First-principles data

Calculations on a (101)-oriented surface of Rb2Cu2TiS4 (space group No. 132) (top layer S, then S, from the bulk band edges) with DFT-HSE06 yield a surface ionization potential (IP) of 5.22 eV.
Calculations on LiBi3O8 (space group No. 12) with DFT-r2SCAN yield an electronic DOS in a window of about ±0.4 eV centered on the Fermi energy of 0.105 states/eV per atom.
Calculations on La6As3P2O (space group No. 12) with r2SCAN+rVV10 yield an average volume of lanthanum atoms by Bader partitioning of 22.7 Å³, an average volume of arsenic atoms by Bader partitioning of 33.8 Å³, an average volume of phosphorus atoms by Bader partitioning of 31.6 Å³ and an average volume of oxygen atoms by Bader partitioning of 19.3 Å³.
Calculations on WNbS2Se2 (space group No. 38) with HSE03 yield a computed E_gap of 0.00 eV.